DFT results

1. BaPd2Ag10 in Fmmm: r2SCAN meta-GGA mean interband ε″ (800–2500 nm) 36
2. Ba2IrSi in P-3m1: r2SCAN meta-GGA mean interband ε″ (800–2500 nm) 6.8
3. SrIrIn3Ga in Pmma, orthorhombic: r2SCAN meta-GGA mean interband ε″ (800–2500 nm) 25
4. V2CrRu3 in Cmmm, orthorhombic: r2SCAN meta-GGA mean interband ε″ (800–2500 nm) 52
5. RhCu8 in I4/mmm, tetragonal: r2SCAN meta-GGA mean interband ε″ (800–2500 nm) 35
6. LaZrIr2Al in I-4m2: r2SCAN meta-GGA mean interband ε″ (800–2500 nm) 34
7. YIr2B2 in Fddd, orthorhombic: r2SCAN meta-GGA mean interband ε″ (800–2500 nm) 18
8. CaMg2Pt2 in I4/mmm, tetragonal: r2SCAN meta-GGA mean interband ε″ (800–2500 nm) 17
9. Y5ZrSb6 in C2/m, monoclinic: r2SCAN+rVV10 mean interband ε″ (800–2500 nm) 8.3
10. Rh3SbTe in Pmc2_1, orthorhombic: r2SCAN meta-GGA mean interband ε″ (800–2500 nm) 31
11. V2RhIr3 in Cmmm, orthorhombic: r2SCAN meta-GGA mean interband ε″ (800–2500 nm) 61
12. Ag4Au3Zn in C2/m, monoclinic: r2SCAN meta-GGA mean interband ε″ (800–2500 nm) 26